Computed values

- C15H12Br2N2O3 (Cc), F on O's site, site 4a at 0.22 0.09 0.71: r2SCAN+rVV10 with HSE06 band edges transition level above valence band (+1/0) 1.63 eV, transition level below conduction band (+1/0) 1.56 eV
- amorphous Y2O3, Nb on Y's site, mean over sites: hybrid DFT (HSE06) (remark: this method failed its lab check; a learned potential made the glass) transition level above valence band (+2/+1) 3.65 eV, transition level below conduction band (+2/+1) 1.54 eV, transition level above valence band (+1/0) 4.35 eV, transition level below conduction band (+1/0) 0.85 eV, transition level above valence band (0/-1) 4.55 eV, transition level below conduction band (0/-1) 0.65 eV